DFT-HSE06 gives the Sr 3d5/2 core level of Ag<sub>2</sub>SrP<sub>4</sub>O<sub>12</sub> in P4/nbm, No. 125 a binding energy with respect to the top of the valence band of 130.49 eV.
DFT-r2SCAN predicts that the Te 3d core level of α-arsenic telluride (reference: NiTe2, in space group 164) has a binding energy with respect to the top of the valence band of 572.41 eV, a ΔBE of -0.21 eV, an initial-state CLS of -0.51 eV and a final-state part of the XPS binding energy shift of 0.29 eV.
DFT-r2SCAN predicts that the O 1s core level of pyrochlore lutetium titanate (reference: IrO2, in space group 136) has a binding energy with respect to the top of the valence band of 527.86 eV, a ΔBE of -2.14 eV, an initial-state CLS of -3.43 eV and a final-state part of the XPS binding energy shift of 1.29 eV.
DFT-HSE06 gives the Te 3d5/2 core level of 3R-molybdenum ditelluride a binding energy with respect to the top of the valence band of 569.34 eV.
DFT-HSE06 predicts that the C 1s core level of Al<sub>5</sub>C<sub>3</sub>N in P6<sub>3</sub>mc, No. 186 has a binding energy with respect to the top of the valence band of 280.87 eV.
DFT-r2SCAN predicts that the Al 2p core level of orthorhombic samarium aluminate (reference: aluminium, in space group 225) has a binding energy with respect to the top of the valence band of 71.67 eV, a ΔBE of -1.03 eV, an initial-state CLS of -3.22 eV and a final-state part of the XPS binding energy shift of 2.19 eV.
DFT-HSE06 predicts that the O 1s core level of Ba<sub>4</sub>P<sub>2</sub>O in Cmce, No. 64 has a binding energy with respect to the top of the valence band of 527.45 eV.
DFT-r2SCAN gives the Pt 4f core level of SnPtS in Pca2<sub>1</sub>, No. 29 (reference: platinum, in space group 225) a binding energy with respect to the top of the valence band of 72.01 eV, a ΔBE of 0.94 eV, an initial-state CLS of -0.02 eV and a final-state part of the XPS binding energy shift of 0.96 eV.
DFT-r2SCAN gives the Ag 3d core level of silver selenate in Fddd, No. 70 (reference: silver, in space group 225) a binding energy with respect to the top of the valence band of 366.81 eV, a ΔBE of -1.49 eV, an initial-state CLS of -3.27 eV and a final-state part of the XPS binding energy shift of 1.77 eV.
DFT-HSE06 gives the O 1s core level of orthorhombic LaScO3 in Pnma a binding energy with respect to the top of the valence band of 525.96 eV.
DFT-r2SCAN gives the O 1s core level of delafossite CuGaO2 in R-3m (reference: IrO2, in space group 136) a binding energy with respect to the top of the valence band of 530.46 eV, a ΔBE of 0.46 eV, an initial-state CLS of -0.98 eV and a final-state part of the XPS binding energy shift of 1.44 eV.
DFT-r2SCAN gives the O 1s core level of Ca<sub>3</sub>SiO in Imma, No. 74 (reference: IrO2, in space group 136) a binding energy with respect to the top of the valence band of 530.52 eV, a ΔBE of 0.52 eV, an initial-state CLS of -0.55 eV and a final-state part of the XPS binding energy shift of 1.07 eV.
DFT-HSE06 predicts that the O 1s core level of Ta2VO6 in P42/mnm has a binding energy with respect to the top of the valence band of 529.59 eV.
DFT-HSE06 predicts that the Ta 4f7/2 core level of B-tantalum pentoxide in C2/c, No. 15 has a binding energy with respect to the top of the valence band of 22.70 eV.
DFT-HSE06 predicts that the K 2p3/2 core level of CoK<sub>6</sub>Se<sub>4</sub> in P6<sub>3</sub>mc, No. 186 has a binding energy with respect to the top of the valence band of 291.34 eV.
DFT-r2SCAN predicts that the S 2p core level of Sr<sub>2</sub>P<sub>2</sub>S<sub>6</sub> in P2<sub>1</sub>/c, No. 14 (reference: 2H-TaS2, in space group 194) has a binding energy with respect to the top of the valence band of 160.79 eV, a ΔBE of -0.02 eV, an initial-state CLS of -1.03 eV and a final-state part of the XPS binding energy shift of 1.01 eV.
DFT-HSE06 predicts that the Zn 2p3/2 core level of cubic Ti<sub>3</sub>Zn<sub>2</sub>O<sub>8</sub> has a binding energy with respect to the top of the valence band of 1015.82 eV.
DFT-r2SCAN gives the O 1s core level of Al<sub>7</sub>GaO<sub>12</sub> in R-3, No. 148 (reference: IrO2, in space group 136) a binding energy with respect to the top of the valence band of 528.64 eV, a ΔBE of -1.36 eV, an initial-state CLS of -4.02 eV and a final-state part of the XPS binding energy shift of 2.66 eV.
DFT-HSE06 gives the Ba 3d5/2 core level of BaGe4O9 in P321 a binding energy with respect to the top of the valence band of 773.20 eV.
DFT-HSE06 predicts that the In 3d5/2 core level of delafossite silver indium oxide has a binding energy with respect to the top of the valence band of 440.06 eV.
DFT-HSE06 predicts that the Sr 3d5/2 core level of Sr6Rh5O15 in R32 has a binding energy with respect to the top of the valence band of 130.47 eV.
DFT-r2SCAN predicts that the V 2p core level of Ba3V2O8 in R-3m (reference: vanadium, in space group 229) has a binding energy with respect to the top of the valence band of 513.92 eV, a ΔBE of 1.82 eV, an initial-state CLS of -0.43 eV and a final-state part of the XPS binding energy shift of 2.26 eV.
DFT-HSE06 gives the Cu 2p3/2 core level of 2H delafossite copper aluminum oxide a binding energy with respect to the top of the valence band of 929.63 eV.
DFT-r2SCAN gives the Ga 2p core level of InGa3Sb4 in P-43m (reference: gallium, in space group 64) a binding energy with respect to the top of the valence band of 1116.83 eV, a ΔBE of 0.43 eV, an initial-state CLS of 0.05 eV and a final-state part of the XPS binding energy shift of 0.38 eV.
DFT-r2SCAN predicts that the Ba 3d core level of Ba2In2O5 in Ima2 (reference: barium, in space group 229) has a binding energy with respect to the top of the valence band of 778.25 eV, a ΔBE of -2.25 eV, an initial-state CLS of -4.09 eV and a final-state part of the XPS binding energy shift of 1.84 eV.
DFT-r2SCAN predicts that the Ca 2p core level of CaMoO4 in C2/m (reference: calcium, in space group 225) has a binding energy with respect to the top of the valence band of 343.89 eV, a ΔBE of -2.31 eV, an initial-state CLS of -5.31 eV and a final-state part of the XPS binding energy shift of 3.00 eV.
DFT-HSE06 predicts that the W 4f7/2 core level of 2H-tungsten diselenide has a binding energy with respect to the top of the valence band of 31.85 eV.
DFT-r2SCAN gives the Sr 3d core level of strontium titanate in Imma, No. 74 (reference: strontium, in space group 225) a binding energy with respect to the top of the valence band of 131.30 eV, a ΔBE of -2.90 eV, an initial-state CLS of -4.42 eV and a final-state part of the XPS binding energy shift of 1.52 eV.
DFT-r2SCAN predicts that the O 1s core level of wurtzite ZnO in P63mc (reference: IrO2, in space group 136) has a binding energy with respect to the top of the valence band of 529.02 eV, a ΔBE of -0.98 eV, an initial-state CLS of -2.43 eV and a final-state part of the XPS binding energy shift of 1.44 eV.
DFT-HSE06 gives the Se 3d5/2 core level of CdCu<sub>2</sub>GeSe<sub>2</sub>S<sub>2</sub> in C2, No. 5 a binding energy with respect to the top of the valence band of 53.25 eV.
DFT-HSE06 predicts that the S 2p3/2 core level of C4H6F4Li2N2O11S4 in P-1 has a binding energy with respect to the top of the valence band of 166.22 eV.
DFT-r2SCAN gives the I 3d core level of KMoO<sub>6</sub>I in P2<sub>1</sub>/c, No. 14 (reference: PbI2, in space group 164) a binding energy with respect to the top of the valence band of 621.64 eV, a ΔBE of 3.94 eV, an initial-state CLS of 3.09 eV and a final-state part of the XPS binding energy shift of 0.85 eV.